DFT results

tetragonal Gd<sub>2</sub>Os in I4/mmm; r2SCAN+rVV10; exfoliation energy per unit area 98.08 meV/Å²
Bi3AuSe2 in Cmmm; r2SCAN+rVV10; exfoliation energy per unit area 28.1 meV/Å²
Ni2PtSe6 in C2/m; r2SCAN+rVV10; exfoliation energy per unit area 26.7 meV/Å²; exfoliation energy per atom 101 meV per atom; ionisation energy of the monolayer 5.43 eV
monoclinic AuTa<sub>2</sub>Se<sub>6</sub> in C2/m; r2SCAN+rVV10; exfoliation energy per unit area 22.1 meV/Å²; exfoliation energy per atom 81 meV per atom; density of states D(E<sub>F</sub>) of the free-standing layer 0.29 per eV per atom; Φ<sub>monolayer</sub> 4.93 eV; vertical distance between the top and bottom atoms of a layer 3.93 angstrom
rhombohedral TaSeS in R3m; r2SCAN+rVV10; exfoliation energy per unit area 22.1 meV/Å²; exfoliation energy per atom 73 meV per atom; exfoliation energy relative to a lower-energy bulk stacking 22.9 meV/Å²; density of states D(E<sub>F</sub>) of the free-standing layer 0.52 per eV per atom; vacuum level shift ΔE<sub>vac</sub> across the layer 0.22 eV
monoclinic Li<sub>3</sub>Zr<sub>2</sub>Ir<sub>4</sub>Te<sub>12</sub> in Pm; r2SCAN+rVV10; exfoliation energy per unit area 29.5 meV/Å²; E<sub>exf</sub> (no vdW term) 9.4 meV/Å²
trigonal Ni<sub>2</sub>Al<sub>2</sub>Se<sub>5</sub> in P-3m1; r2SCAN+rVV10; exfoliation energy per unit area 15.9 meV/Å²; exfoliation energy per atom 21 meV per atom; ionisation energy of the monolayer 4.30 eV; depth of the monolayer conduction band minimum below the vacuum level 3.62 eV
orthorhombic Bi<sub>3</sub>SbSe<sub>6</sub> in Pmc2<sub>1</sub>; r2SCAN+rVV10; exfoliation energy per unit area 25.8 meV/Å²; E<sub>exf</sub> (no vdW term) 11.3 meV/Å²